Computed values

BaMgAsH in #156; r2SCAN meta-GGA; unit cell volume 90.08 Å³; number of formula units Z 1
Ba4ZnAl in #123; r2SCAN meta-GGA; unit cell volume 269.8 Å³; number of formula units Z 1; volume per atom 44.96 Å³
Ga8Sn in I4/mmm; SevenNet-0 (machine-learned potential); unit cell volume (Z = 2) 362.9 Å³
cesium hexafluoromanganate(IV) (Cs2MnF6) in #225; PET-OMat-S+D3(BJ) (machine-learned potential); unit cell volume (36 atoms) 737.3 Å³
GeSi2 in #119; GGA-PBEsol; unit cell volume (Z = 4) 249.8 Å³; volume per atom 20.82 Å³
Ac4N2Se3 in #12; r2SCAN meta-GGA (remark: doubtful: this method may have relaxed the cell to another structure than the given one); unit cell volume (Z = 2) 534.9 Å³; volume per atom 29.72 Å³
Cs3CrO8 in #121; PET-OMat-S (machine-learned potential); unit cell volume (24 atoms) 462.3 Å³; volume per atom 19.26 Å³
UB in #63; GGA-PBE; unit cell volume 109.4 Å³; number of atoms in the cell 8
Bi4Cu8O4S7 in #139; r²SCAN+rVV10; unit cell volume (Z = 2) 734.6 Å³
BaMg2SeS2 in Immm; rMS-RPBEl; unit cell volume 298.9 Å³; number of formula units Z 2; volume per atom 24.90 Å³
KLaO2 in P63/mmc; GGA-PBEsol; unit cell volume (Z = 2) 146.1 Å³
Sr6C in #162; r2SCAN meta-GGA; unit cell volume (7 atoms) 329.2 Å³
A15 V3Ir; r²SCAN+SOC; unit cell volume 107.5 Å³; number of formula units Z 2; volume per atom 13.44 Å³
MgZnSbI in #156; DFT-LDA; unit cell volume (4 atoms) 128.5 Å³
MgHg2ZnSe4 in R3m; GGA-PBEsol; unit cell volume (hexagonal axes) 635.1 Å³; number of formula units Z 3; volume per atom 26.46 Å³
BaAg2Zn2 in Fmmm; r2SCAN meta-GGA; unit cell volume (20 atoms) 462.9 Å³; volume per atom 23.15 Å³
BaIrN in #123; PBE+D3; unit cell volume 63.54 Å³; number of atoms in the cell 3
K2LiVSe4 in #70; r²SCAN+rVV10; unit cell volume (Z = 8) 1785 Å³; volume per atom 27.89 Å³
B3AlN3As in #156; r2SCAN meta-GGA; unit cell volume 143.4 Å³; number of formula units Z 2
ordered Hg0.25Zn0.75S in #156; PET-OMAD-S (machine-learned potential); unit cell volume 164.9 Å³; number of atoms in the cell 8
ScSF in #129; r2SCAN meta-GGA; unit cell volume (Z = 2) 82.44 Å³
Rb2Li2OBr2 in I4/mmm; HSE06 hybrid DFT; unit cell volume 344.5 Å³; number of formula units Z 2
LuPdGe2 in #71; r2SCAN meta-GGA; unit cell volume (32 atoms) 599.7 Å³
LiCuCoF6 in Cmmm; r²SCAN+U; unit cell volume (Z = 4) 398.5 Å³
ordered Rb0.5K0.5TlAu2Te2 in #12; GGA-PBEsol; unit cell volume (24 atoms) 724.6 Å³; volume per atom 30.19 Å³
SrCo2PtO6 in #149; r²SCAN+U; unit cell volume 258.2 Å³; number of formula units Z 2
ZrGa3 in #139; r2SCAN meta-GGA; unit cell volume 137.6 Å³; number of atoms in the cell 8
GeZr2NbO8 in P-4m2; MACE-MPA-0 (machine-learned potential); unit cell volume (12 atoms) 135.1 Å³
CsFe2P5O16 in #7; r²SCAN+U; unit cell volume 681.1 Å³; number of atoms in the cell 48; volume per atom 14.19 Å³
HgCdS2 in R3m; r²SCAN+rVV10; unit cell volume (hexagonal axes) 303.7 Å³; number of formula units Z 3
Ni4Ag in R-3m; EAM (force field); unit cell volume (hexagonal axes, Z = 3) 186.5 Å³
cesium tin chloride (CsSnCl3) in #140; GGA-PBEsol; unit cell volume (20 atoms) 662.3 Å³